{"compound": "CsSbH2Cl8", "space_group": "P-1, No. 2", "method": "r2SCAN+rVV10", "hydrostatic pressure coefficient of the energy gap [meV/GPa]": -15.9, "calculated volume deformation potential of the band gap a_V [eV]": 0.18, "bulk modulus [GPa]": 11.3}
{"compound": "Ca2SnTe3", "space_group": "Immm, No. 71", "system": "+2% uniaxial strain along [010], other dimensions held", "method": "DFT-HSE06", "calculated minimum vertical band gap [eV]": 1.654}